Simulation summary

| compound | space group | case | theory | E_vac − E_CBM [eV] |
|---|---|---|---|---|
| (1 0 1) CaMgP2O7 surface | P-1 | 2 O termination above Mg, from the bulk band edges | HSE06 | 1.50 |
| (1 1 0) V2SiO4 surface | Pnma | 2 O termination above SiO, from the bulk band edges | r2SCAN+U | 2.63 |
| (11-20) CsTbS2 surface | R-3m | 4.1 Å film | HSE06 | 1.81 |
| zircon-type ScVO4 | I41/amd | (100) surface, ending in O over ScVO2, from the bulk band edges | HSE06 | 4.79 |
| (1 1 0) Cu2CdSiTeSe3 surface | Cm | a half layer of Cd termination above Se, from the bulk band edges | HSE06 | 4.15 |
| NaCuZr2F11 | P-1 | (010) surface, ending in half a plane of CuF2 over F, from the bulk band edges | HSE06 | 4.66 |
| (0 1 0) Zr3WN6 surface | Cmc2_1 | 2 N termination above N, from the bulk band edges | HSE06 | 4.12 |
| Ag5SiO4 | Pnnm | (100) surface, ending in 2 Ag over Ag2O, from the bulk band edges | r²SCAN | 4.55 |
| (1 0 1) KCN surface | Pmmn | CN termination above K, from the bulk band edges | r²SCAN | 0.87 |
| (0 1 0) CsRbTlSb surface | Imm2 | 12.4 Å film | TM | 1.66 |
| (1 0 0) Ca2V2O7 surface | P-1 | O termination above O and O, from the bulk band edges | HSE06 | 3.60 |
| (0 0 1) BeCdSi2P4 surface | I-4 | a half layer of P termination above BeSi, from the bulk band edges | r²SCAN | 4.48 |